First-principles data

[GGA-PBEsol] MgVO3 [Cmcm, No. 63], (110) face, 18.6 Å slab: maximum local spin moment = 0.754 μB
[HSE06] V3Ge2Sn [P3m1] (remark: doubtful): maximum local spin moment = 2.855 μB
[LDA] Ca2MnO3 [Immm], +1.2% uniaxial strain along [010]: maximum local spin moment = 4.283 μB
[GGA-PBEsol] Rb2LiCrI6 [P-3m1], -2.25% biaxial strain in the (0001) plane, other dimensions held: maximum local spin moment = 2.958 μB, MAE (positive for easy axis) = 0.011 meV atom⁻¹, magnetocrystalline anisotropy energy density (positive for an easy axis) = 0.052 MJ/m³, orbital moment of the most magnetic element = 0.082 μB, strain energy per atom = 4.504 meV atom⁻¹, average in-plane normal stress (+ tensile, − compressive) = -0.916 GPa